DFT results

Crystal	Symmetry	Theory	Result
LaScY2O6	R3	SevenNet-0+D3(BJ) (machine-learned potential)	cell volume (hexagonal axes, 30 atoms) 437.2 Å³
Mg3Zn3GeO8	C2/m	r²SCAN	cell volume 301.1 Å³; number of atoms in the cell 30; volume per atom 10.04 Å³
RbTiO(AsO4)	Pna21	r²SCAN0	cell volume 938.2 Å³; number of formula units Z 8
Na2NiBr5	I4mm	GGA-PBEsol	cell volume (16 atoms) 438.9 Å³